{"formula": "delafossite AgAlO2", "sg": "R-3m, #166", "case": "oxygen vacancy, in equilibrium with the phases into which the crystal would decompose", "xc": "r²SCAN with HSE06 band edges", "remark": "further charges may be stable", "formation energy with Fermi level in mid gap [eV]": 3.80}
{"formula": "MoMnAs2", "sg": "Pmn2_1, #31", "xc": "r²SCAN with spin–orbit coupling", "magnetic anisotropy constant [MJ/m³]": 0.91, "magnetic anisotropy field [T]": 4.1, "magnetic hardness parameter": 1.92, "bound on the energy product [kJ/m³]": 61, "spin magnetisation [T]": 0.55}
{"formula": "LaCd(110)/Pb2ZrTiO6(110) [perovskite (100)] stack", "xc": "r²SCAN+rVV10", "shortest distance across [Å]": 2.47}
{"formula": "Ba3LaNb3O12", "sg": "R3m, #160", "xc": "r²SCAN", "hole mass (in the ab plane) [m_e]": 4.0, "hole mass (along c) [m_e]": 5.0}
{"formula": "V4Mo3Pd", "sg": "P4/mmm, #123", "xc": "r²SCAN", "electrons per atom (filled shells, V 3d)": 3.8, "band centre from the Fermi level (filled shells, V 3d) [eV]": -1.97, "electrons per atom (filled shells, Mo 4d)": 5.4, "band centre from the Fermi level (filled shells, Mo 4d) [eV]": -2.37, "electrons per atom (filled shells, Pd 4d)": 9.1, "band centre from the Fermi level (filled shells, Pd 4d) [eV]": -4.37}
{"formula": "Cs3AcF7", "sg": "Cm, #8", "xc": "r²SCAN", "electron density of states mass [m_e]": 22, "effective density of conduction states at 300 K [per cm³]": 2.6e+21, "hole mass [m_e]": 3.4, "hole density of states mass [m_e]": 4.6, "effective density of valence states at 300 K [per cm³]": 2.5e+20, "distance to the next valence band of its spin [eV]": 0.14}
{"formula": "Na2Pt(OH)6", "sg": "P-3, #147", "case": "conduction electrons", "xc": "r²SCAN with spin–orbit coupling", "Seebeck coefficient at 600 K (doping 1e+18 per cm³) [μV/K]": -748, "Seebeck coefficient at 600 K (doping 1e+19 per cm³) [μV/K]": -549, "Seebeck coefficient at 600 K (doping 1e+20 per cm³) [μV/K]": -352, "Seebeck coefficient at 600 K (doping 1e+21 per cm³) [μV/K]": -164}
{"formula": "Nb2Ni5Te6", "sg": "P-1", "xc": "r²SCAN", "plasma frequency [eV]": 1.52, "rms Fermi velocity [×10⁵ m/s]": 2.10, "resistivity times mean free path [×10⁻¹⁶ Ω m²]": 50.1, "lowest plasma frequency [eV]": 0.49, "highest plasma frequency [eV]": 2.22, "resistivity times mean free path along best axis [×10⁻¹⁶ Ω m²]": 25.4}
{"formula": "SrIr2P2", "sg": "P3_221, #154", "xc": "r²SCAN", "thermal expansion at 300 K (a) [ppm/K]": 7.5, "thermal expansion at 300 K (b) [ppm/K]": 7.5, "thermal expansion at 300 K (c) [ppm/K]": 5.8}
{"formula": "1T-Sc2CCl2", "sg": "P-3m1, #164", "xc": "HSE06+D3(BJ)", "calculated band gap [eV]": 1.61}
{"formula": "IrCo3Te8", "sg": "C2/m", "case": "sheet, 2 layers", "xc": "r²SCAN+rVV10", "cleavage energy [J/m²]": 0.68}
{"formula": "CsCdUI6", "sg": "P312, #149", "xc": "r²SCAN+U shifted to the HSE06 gap", "calculated onset above band gap [eV]": 0.11, "onset of direct absorption at 10 per μm [eV]": 2.34, "direct absorption at 589 nm [per μm]": 0.00, "efficiency of an ideal solar cell 0.5 μm thick by direct absorption [%]": 7.8}
{"formula": "ordered Cd0.5Zn0.5Te", "sg": "P3m1, #156", "case": "holes", "xc": "r²SCAN with spin–orbit coupling", "highest power factor over relaxation time (with a coefficient of at least 100 microvolt per K, 300 K) [×10¹⁰ W/(m K² s)]": 2.7}
{"formula": "Ba2CuWO6", "sg": "I4/mmm, #139", "xc": "HSE06", "electronic permittivity": 4.56, "refractive index": 2.13, "birefringence": 0.117, "reflectance below the gap": 0.131, "electronic polarisability [Å³ per formula unit]": 17.5}
{"formula": "monoclinic Cu2SiS3", "sg": "Cc", "case": "Cu on Si's site, in the growth that favours it most", "xc": "r²SCAN with HSE06 band edges", "formation energy with Fermi level at valence band top (charge -3) [eV]": 5.67}
{"formula": "HgV2(P2O7)2", "sg": "P-1", "xc": "r²SCAN+U", "net moment [μB per atom]": 0.19}
{"formula": "Nb6Sn2As", "sg": "P-62m, #189", "xc": "r²SCAN", "energy of formation [eV per atom]": -0.29}
{"formula": "Ca2AuBi", "sg": "Fm-3m, #225", "xc": "GGA-PBEsol", "longitudinal speed of sound in a polycrystal [km/s]": 3.282, "transverse speed of sound in a polycrystal [km/s]": 1.840, "elastic Debye temperature [K]": 205.1}
{"formula": "NaRhF6", "sg": "R-3, #148", "case": "-2.4% biaxial strain in the (0001) plane", "xc": "r²SCAN", "remark": "without LO-TO splitting", "top optical phonon [cm⁻¹]": 653}
{"formula": "Sr2GaSbS5", "sg": "Cmc2_1, #36", "xc": "r²SCAN", "energy above hull [meV/atom]": 31, "cohesive energy [eV/atom]": 4.07, "density [g/cm³]": 4.02, "formation energy with spin-orbit coupling [eV/atom]": -1.428}
{"formula": "La3Mg3Ir2Au", "sg": "P-62m, #189", "xc": "r²SCAN", "electrons per atom (filled shells, Au 5d)": 9.7, "band centre from the Fermi level (filled shells, Au 5d) [eV]": -5.24}
{"formula": "LiHC2O2", "sg": "P2_1/c, #14", "xc": "r²SCAN+rVV10", "net moment [μB per atom]": 0.00}
{"formula": "HgPu(PO4)2", "sg": "C2/m, #12", "xc": "r²SCAN+U", "magnetisation [T]": 0.25}
{"formula": "TiSb2(101)/NbO(100) stack", "xc": "r²SCAN+rVV10", "work of separation [J/m²]": 2.64, "shortest distance across [Å]": 2.12, "contact potential [eV]": 1.06}
{"formula": "RbNa2TmF6", "sg": "R3, #146", "case": "holmium-on-sodium substitution, site 3a at 0 0 0.22, in the growth that favours it most", "xc": "r²SCAN with HSE06 band edges", "formation energy with Fermi level in mid gap [eV]": -3.49}
{"formula": "Zn2SnSiP4", "sg": "I-4", "case": "electrons", "xc": "HSE06 with spin–orbit coupling", "Seebeck coefficient at 900 K (doping 1e+18 per cm³) [μV/K]": -658, "Seebeck coefficient at 900 K (doping 1e+19 per cm³) [μV/K]": -462, "Seebeck coefficient at 900 K (doping 1e+20 per cm³) [μV/K]": -280, "Seebeck coefficient at 900 K (doping 1e+21 per cm³) [μV/K]": -133}
{"formula": "UOS", "sg": "P4/nmm, #129", "case": "(100) face, 3.7 Å film", "xc": "HSE06", "remark": "doubtful", "calculated band gap [eV]": 2.37}
{"formula": "Y2AuAl", "sg": "P4/mmm, #123", "xc": "r²SCAN", "mean Bader charge (Y) [e]": 1.56, "mean Bader charge (Au) [e]": -1.73, "mean Bader charge (Al) [e]": -1.40}
{"formula": "V2SiSe5", "sg": "P-1, #2", "xc": "r²SCAN+rVV10", "net moment [μB per atom]": 0.00}
{"formula": "L21 ScCu2In", "xc": "CHGNet 0.3.0 (machine-learned potential)", "lowest optical phonon at the zone centre (negative if imaginary) [cm⁻¹]": 41.10}
{"formula": "LaCr(AsO4)2", "sg": "P-3m1, #164", "xc": "r²SCAN+U", "energy of formation [eV per atom]": -2.18}
{"formula": "Mg2(BO3)F", "sg": "Pnma", "case": "F vacancy", "xc": "r²SCAN with HSE06 band edges", "remark": "further charges may be stable", "zero phonon line (hole capture at charge 0) [eV]": 4.22, "relaxation energy (hole capture at charge 0) [eV]": 1.91, "mean phonon energy (hole capture at charge 0) [meV]": 59, "lower bound on the Huang Rhys factor (hole capture at charge 0)": 32.2, "classical barrier to nonradiative capture (hole capture at charge 0) [eV]": 0.69, "emission peak if radiative (hole capture at charge 0) [eV]": 2.30}